{"formula": "intermetallic Sr₂CaAg", "sg": "#99", "xc": "r2SCAN meta-GGA", "heat of formation [eV/atom]": -0.1}
{"formula": "rhodonite (Mn₄CaSi₅O₁₅)", "measured": "density 3.6 g/cm³ (rhodonite, natural mineral)", "xc": "r²SCAN+U", "energy above hull (E_hull) [meV atom⁻¹]": 0.0, "crystal density [g/cm^3]": 3.60}
{"formula": "YPdGe₂ (yttrium palladium germanide)", "sg": "#71", "xc": "r2SCAN meta-GGA", "Y 4d contribution to N(EF) in states per eV per Y atom": 0.48, "Pd 4d contribution to N(EF) in states per eV per Pd atom": 0.19, "Ge 4s contribution to N(EF) in states per eV per Ge atom": 0.040, "Ge 4p contribution to N(EF) in states per eV per Ge atom": 0.25}
{"formula": "Ba4AuZn", "sg": "P4/mmm", "xc": "r²SCAN+rVV10", "total ms (with SOC) [μB per formula unit]": 0.77}